DFT results

Y$_{2}$CH (R-3m, no. 166), gap: HSE06, wavelength: 365, period: 100, width: 30, height: 150 by Meep, on PBEsol → ER of the wire-grid polarizer (WGP) at 365 nm 22.3 dB, WGP transmission T (λ = 365 nm) 66 %
MgPt$_{7}$ (Fm-3m, no. 225) by Meep, on r2SCAN+rVV10 → ER of the wire-grid polarizer (WGP) at 365 nm 23.3 dB, WGP transmission T (λ = 365 nm) 67 %
Cu2SiTeSe2 (Imm2) by Meep, on r2SCAN with the gap of HSE06 → ER of the wire-grid polarizer (WGP) at 365 nm 20.0 dB, WGP transmission T (λ = 365 nm) 70 %
Sc$_{3}$TaN$_{4}$ (P6$_{3}$/mmc, no. 194) by Meep, on r2SCAN → ER of the wire-grid polarizer (WGP) at 365 nm 21.9 dB, WGP transmission T (λ = 365 nm) 67 %
Ba4InO (Cmcm) by Meep, on r2SCAN+rVV10 → ER of the wire-grid polarizer (WGP) at 365 nm 15.6 dB, WGP transmission T (λ = 365 nm) 61 %
TaNbVIr3Ge3 (Imm2) by Meep, on r2SCAN with the gap of HSE06 → ER of the wire-grid polarizer (WGP) at 365 nm 53.4 dB, WGP transmission T (λ = 365 nm) 59 %
Fe$_{4}$Ti$_{2}$O$_{9}$ (P1, no. 1) by Meep, on r2SCAN+U with the gap of HSE06 → ER of the wire-grid polarizer (WGP) at 365 nm 5.8 dB, WGP transmission T (λ = 365 nm) 86 %